Task: estimate the r²SCAN+rVV10 result for Li2CaSnBr6 (R3).
Answer: me* in the ab plane 1.0 m0 and c-axis electron effective mass 1.8 m0

Q: What does DFT (r2SCAN) give for HoPaN2Se (I4mm)?
A: The me* in the ab plane is 1.3 m0 and the c-axis electron effective mass is 2.8 m0.

Q: What does DFT (r2SCAN) give for DyPN2 (Pmmn)?
A: The effective electron mass in the b direction is 0.62 m0, the c-axis electron effective mass is 0.72 m0 and the electron effective mass along a is 0.78 m0.

Q: What does DFT (r2SCAN) give for CuMoO4 (P21/c)?
A: The effective electron mass in the b direction is 3.5 m0 and the electron eff. mass (5° off the (100) normal) is 31 m0.

Task: estimate the DFT (r2SCAN) result for AcGaIrO6 (P312).
Answer: me* in the ab plane 1.6 m0 and c-axis electron effective mass 1.5 m0

Q: What does r²SCAN+rVV10 give for LiPbBiCl6 (P-31c)?
A: The me* in the ab plane is 1.1 m0 and the c-axis electron effective mass is 0.79 m0.

Task: estimate the r²SCAN+U result for NiTe4O12 (P1).
Answer: effective mass of electrons at an angle of 3° to [011] 0.49 m0, effective mass of electrons at an angle of 22° to [01−1] 1.3 m0 and electron effective mass at 9° from the a axis 1.8 m0

Q: What does r²SCAN+rVV10 give for C3H8N10O (P-1)?
A: The electron eff. mass (13° off the (100) normal) is 8.4 m0, the electron effective mass me* (16° off the b-axis) is 11 m0 and the electron effective mass at 11° from c* is 17 m0.

Task: estimate the DFT (r2SCAN) result for Ag2P2O7 (C2/m).
Answer: effective electron mass in the b direction 4.4 m0, electron effective mass at 25° from c* 6.8 m0 and electron effective mass at 25° from the a axis 28 m0

Task: estimate the r²SCAN+rVV10 result for C8H32N4O16P4 (P-1).
Answer: effective mass of electrons at an angle of 11° to [111] 0.64 m0, me* at 23° from the (010) plane normal 0.81 m0 and effective mass of electrons at an angle of 18° to [10−1] 1.1 m0

Q: What does DFT (r2SCAN) give for CoGe (Pnma)?
A: The c-axis electron effective mass is 1.7 m0, the effective electron mass in the b direction is 1.8 m0 and the electron effective mass along a is 3.2 m0.

Q: What does DFT (r2SCAN) give for TlIn(SeO4)2 (C2/m)?
A: The effective electron mass in the b direction is 0.41 m0, the effective mass of electrons at an angle of 13° to [10−1] is 0.56 m0 and the effective mass of electrons at an angle of 12° to [101] is 0.71 m0.